{"formula": "Cu3BSe4", "sg": "I-42m", "xc": "r2SCAN meta-GGA", "ΔH_f [eV/atom]": -0.2}
{"formula": "GaCr4Se8", "sg": "F-43m", "xc": "r2SCAN meta-GGA", "ΔH_f [eV/atom]": -0.8}
{"formula": "orthorhombic CrSnTe₄", "sg": "Imma, no. 74", "xc": "r2SCAN+rVV10", "ΔH_f [eV/atom]": -0.2}
{"formula": "Zn5Ni24CrO30", "sg": "C2/m", "xc": "r2SCAN+U", "ΔH_f [eV/atom]": -1.3}